1. Cd2AuInTe4 (I-42m): r2SCAN+rVV10 unit cell volume 538.4 Å³, number of formula units Z 2, volume per atom 33.65 Å³
2. LiNiVO4 (Imma): r2SCAN+U cell volume V 275.0 Å³, number of formula units Z 4
3. Al2NP (R3m): DFT (PBEsol) volume of the unit cell (hexagonal axes) 179.5 Å³, number of formula units Z 3
4. ordered Sb2S2.5Te0.5 (C2/m): PET-OMAD-S (machine-learned potential) unit cell volume 660.0 Å³, number of atoms in the cell 20, volume per atom 33.00 Å³
5. ordered In4GeSb2Se0.5S0.5 (Amm2): r2SCAN+D3(BJ)-ATM volume of the conventional unit cell (32 atoms) 1011 Å³
6. ZnGa2SiO6 (P-6m2): rev-vdW-DF2 unit cell volume (Z = 1) 106.7 Å³, volume per atom 10.67 Å³
7. Cd2OF2 (P-4m2): rev-vdW-DF2 unit cell volume 73.70 Å³, number of formula units Z 1
8. Nb2C (R-3m): DFT (PBEsol) unit-cell volume (hexagonal axes) 125.1 Å³, number of formula units Z 3, volume per atom 13.90 Å³